Calculated properties

Zr3Ru in Immm by r²SCAN => Zr 4d PDOS per atom integrated over occupied states 3.0, occupied Zr 4d band center relative to the Fermi level -1.88 eV, Ru 4d PDOS per atom integrated over occupied states 7.4, occupied Ru 4d band center relative to the Fermi level -2.61 eV
LiAgNp<sub>2</sub>O<sub>2</sub>Te<sub>2</sub> in P-4m2 by r²SCAN => O 2p PDOS per atom integrated over occupied states 4.7, DOS-weighted average of E − E<sub>VBM</sub> over occupied O 2p states -4.88 eV, Te 5s PDOS per atom integrated over occupied states 1.7, DOS-weighted average of E − E<sub>VBM</sub> over occupied Te 5s states -11.66 eV, Te 5p PDOS per atom integrated over occupied states 4.8, DOS-weighted average of E − E<sub>VBM</sub> over occupied Te 5p states -3.07 eV
Hf<sub>4</sub>ZrC<sub>4</sub> in I4/m by r²SCAN => Hf 5d PDOS per atom integrated over occupied states 2.8, Zr 4d PDOS per atom integrated over occupied states 2.8, occupied Zr 4d band center relative to the Fermi level -2.71 eV, C 2p PDOS per atom integrated over occupied states 3.4, occupied C 2p band center relative to the Fermi level -3.19 eV
NbReSi in Ima2 by r²SCAN => Nb 4d PDOS per atom integrated over occupied states 4.3, occupied Nb 4d band center relative to the Fermi level -3.21 eV, Re 5d PDOS per atom integrated over occupied states 6.1, occupied Re 5d band center relative to the Fermi level -3.11 eV, Si 3p PDOS per atom integrated over occupied states 2.8, occupied Si 3p band center relative to the Fermi level -4.45 eV
BaLaCuRuO6 in I-4 by r2SCAN+U => Cu 3d PDOS per atom integrated over occupied states 9.2, DOS-weighted average of E − E<sub>VBM</sub> over occupied Cu 3d states -3.88 eV, Ru 4d PDOS per atom integrated over occupied states 5.6, DOS-weighted average of E − E<sub>VBM</sub> over occupied Ru 4d states -4.26 eV, O 2p PDOS per atom integrated over occupied states 5.0, DOS-weighted average of E − E<sub>VBM</sub> over occupied O 2p states -2.90 eV
MgHgSn<sub>2</sub>P<sub>4</sub> in I-4 by r2SCAN+rVV10 => Hg 5d PDOS per atom integrated over occupied states 9.9, DOS-weighted average of E − E<sub>VBM</sub> over occupied Hg 5d states -6.81 eV, Sn 5s PDOS per atom integrated over occupied states 1.2, DOS-weighted average of E − E<sub>VBM</sub> over occupied Sn 5s states -8.27 eV, Sn 5p PDOS per atom integrated over occupied states 2.2, P 3p PDOS per atom integrated over occupied states 4.1
ScFeC in Cmmm by r²SCAN => Sc 3d PDOS per atom integrated over occupied states 1.9, occupied Sc 3d band center relative to the Fermi level -2.41 eV, Fe 3d PDOS per atom integrated over occupied states 6.7, occupied Fe 3d band center relative to the Fermi level -2.65 eV, C 2p PDOS per atom integrated over occupied states 3.5, occupied C 2p band center relative to the Fermi level -3.93 eV
SrAuGa in P6<sub>3</sub>/mmc by r²SCAN => Au 5d PDOS per atom integrated over occupied states 9.7, occupied Au 5d band center relative to the Fermi level -4.83 eV, Ga 4s PDOS per atom integrated over occupied states 1.6, occupied Ga 4s band center relative to the Fermi level -6.20 eV, Ga 4p PDOS per atom integrated over occupied states 2.7, occupied Ga 4p band center relative to the Fermi level -2.11 eV
Hf<sub>2</sub>ZrNi<sub>2</sub>AuZn<sub>3</sub> in Amm2 by r²SCAN => Hf 5d PDOS per atom integrated over occupied states 3.4, occupied Hf 5d band center relative to the Fermi level -2.36 eV, Zr 4d PDOS per atom integrated over occupied states 3.4, occupied Zr 4d band center relative to the Fermi level -2.20 eV, Ni 3d PDOS per atom integrated over occupied states 8.8, occupied Ni 3d band center relative to the Fermi level -2.30 eV
USnTe in P4/nmm by r2SCAN+rVV10 => U 6d PDOS per atom integrated over occupied states 2.6, U 5f PDOS per atom integrated over occupied states 3.0, occupied U 5f band center relative to the Fermi level -0.41 eV, Sn 5s PDOS per atom integrated over occupied states 1.3, occupied Sn 5s band center relative to the Fermi level -6.94 eV, Sn 5p PDOS per atom integrated over occupied states 2.6
LaNi<sub>2</sub>Si<sub>2</sub>N in I4/mmm by r²SCAN => La 5d PDOS per atom integrated over occupied states 2.0, occupied La 5d band center relative to the Fermi level -3.03 eV, La 4f PDOS per atom integrated over occupied states 0.2, occupied La 4f band center relative to the Fermi level -2.33 eV, Ni 3d PDOS per atom integrated over occupied states 8.9, occupied Ni 3d band center relative to the Fermi level -2.57 eV
CaPd<sub>2</sub>B in P6<sub>2</sub>22 by r²SCAN => Pd 4d PDOS per atom integrated over occupied states 9.3, occupied Pd 4d band center relative to the Fermi level -3.43 eV, B 2p PDOS per atom integrated over occupied states 2.5, occupied B 2p band center relative to the Fermi level -3.43 eV
Co<sub>2</sub>FePdSe<sub>6</sub> in R3 by r²SCAN => Co 3d PDOS per atom integrated over occupied states 7.8, occupied Co 3d band center relative to the Fermi level -1.78 eV, Fe 3d PDOS per atom integrated over occupied states 6.6, occupied Fe 3d band center relative to the Fermi level -2.60 eV, Pd 4d PDOS per atom integrated over occupied states 8.8, occupied Pd 4d band center relative to the Fermi level -3.76 eV
Sc<sub>3</sub>AsS in Pnma by r²SCAN => S 3p PDOS per atom integrated over occupied states 4.7, occupied S 3p band center relative to the Fermi level -5.54 eV
Ba<sub>4</sub>BiInO<sub>8</sub> in Cmmm by r²SCAN => Ba 5p PDOS per atom integrated over occupied states 5.9, DOS-weighted average of E − E<sub>VBM</sub> over occupied Ba 5p states -10.82 eV, Bi 6s PDOS per atom integrated over occupied states 1.0, DOS-weighted average of E − E<sub>VBM</sub> over occupied Bi 6s states -8.65 eV, Bi 6p PDOS per atom integrated over occupied states 1.1, DOS-weighted average of E − E<sub>VBM</sub> over occupied Bi 6p states -3.98 eV
YbBO2(OH) in P21/c by r²SCAN => Yb 5d PDOS per atom integrated over occupied states 0.8, occupied Yb 5d band center relative to the Fermi level -7.96 eV, Yb 4f PDOS per atom integrated over occupied states 13.9, H 1s PDOS per atom integrated over occupied states 0.1, occupied H 1s band center relative to the Fermi level -9.28 eV
Fe<sub>4</sub>Rh<sub>4</sub>Pd<sub>5</sub> in I4/m by r²SCAN => Fe 3d PDOS per atom integrated over occupied states 6.4, occupied Fe 3d band center relative to the Fermi level -3.64 eV, Rh 4d PDOS per atom integrated over occupied states 8.3, occupied Rh 4d band center relative to the Fermi level -2.48 eV, Pd 4d PDOS per atom integrated over occupied states 9.3, occupied Pd 4d band center relative to the Fermi level -3.28 eV
Ba<sub>2</sub>ZnMoN<sub>4</sub> in Pmmn by r²SCAN => Ba 5p PDOS per atom integrated over occupied states 5.9, DOS-weighted average of E − E<sub>VBM</sub> over occupied Ba 5p states -12.04 eV, Zn 3d PDOS per atom integrated over occupied states 9.9, DOS-weighted average of E − E<sub>VBM</sub> over occupied Zn 3d states -6.05 eV, Mo 4d PDOS per atom integrated over occupied states 4.0, DOS-weighted average of E − E<sub>VBM</sub> over occupied Mo 4d states -3.51 eV
C<sub>9</sub>H<sub>11</sub>NO<sub>5</sub>S in P2<sub>1</sub> by r2SCAN+rVV10 => N 2p PDOS per atom integrated over occupied states 3.9, DOS-weighted average of E − E<sub>VBM</sub> over occupied N 2p states -6.98 eV, S 3p PDOS per atom integrated over occupied states 1.5, DOS-weighted average of E − E<sub>VBM</sub> over occupied S 3p states -6.32 eV
La<sub>3</sub>Rh<sub>4</sub>Sn<sub>4</sub> in Immm by r²SCAN => Sn 5s PDOS per atom integrated over occupied states 1.3, occupied Sn 5s band center relative to the Fermi level -7.82 eV, Sn 5p PDOS per atom integrated over occupied states 2.6, occupied Sn 5p band center relative to the Fermi level -3.05 eV
Hf<sub>2</sub>Au<sub>2</sub>In in P4<sub>2</sub>/mnm by r²SCAN => In 5p PDOS per atom integrated over occupied states 2.5, occupied In 5p band center relative to the Fermi level -3.44 eV
Ba<sub>3</sub>SnSb<sub>2</sub>O<sub>9</sub> in P-3m1 by r²SCAN => Sb 5s PDOS per atom integrated over occupied states 1.2, occupied Sb 5s band center relative to the Fermi level -8.27 eV, Sb 5p PDOS per atom integrated over occupied states 1.2, occupied Sb 5p band center relative to the Fermi level -7.18 eV, O 2p PDOS per atom integrated over occupied states 5.1, occupied O 2p band center relative to the Fermi level -4.87 eV
Cu<sub>2</sub>Co<sub>3</sub>O<sub>8</sub> in P-1 by r2SCAN+U => Cu 3d PDOS per atom integrated over occupied states 9.0, DOS-weighted average of E − E<sub>VBM</sub> over occupied Cu 3d states -4.68 eV, Co 3d PDOS per atom integrated over occupied states 7.1, DOS-weighted average of E − E<sub>VBM</sub> over occupied Co 3d states -2.66 eV, O 2p PDOS per atom integrated over occupied states 4.9, DOS-weighted average of E − E<sub>VBM</sub> over occupied O 2p states -3.65 eV
MgHfZr<sub>2</sub> in R3m by r²SCAN => Hf 5d PDOS per atom integrated over occupied states 3.0, occupied Hf 5d band center relative to the Fermi level -1.56 eV, Zr 4d PDOS per atom integrated over occupied states 3.2, occupied Zr 4d band center relative to the Fermi level -1.37 eV